Computed values

When Tl3BiF6 (R3, #146) is calculated with the Bethe-Salpeter equation (on r2SCAN's bands), the binding energy of the lowest singlet exciton by the Bethe-Salpeter equation is 0.698 eV, the height of the first bright exciton above the lowest singlet is 0.000 meV, the total oscillator strength of the first bright exciton is 5.78 per nm³, the best-polarised oscillator strength of the first bright exciton is 17.3 per nm³ and the height of the lowest singlet exciton above the lowest triplet is 484.7 meV.